{"compound": "Cu2CdSiTeS3", "space_group": "Cm", "method": "DFT-r2SCAN", "frequency of the most intense IR-active phonon [1/cm]": 454, "highest infrared intensity among the vibrational modes [km/mol]": 603, "total IR intensity [km/mol]": 2218, "wavenumber of the highest-lying longitudinal polar phonon [1/cm]": 505}
{"compound": "LaNiO2(O2)", "space_group": "P-1, triclinic", "method": "r2SCAN+U and HSE06", "frequency of the most intense IR-active phonon [1/cm]": 603, "highest infrared intensity among the vibrational modes [km/mol]": 1336, "total IR intensity [km/mol]": 3432, "wavenumber of the highest-lying longitudinal polar phonon [1/cm]": 737}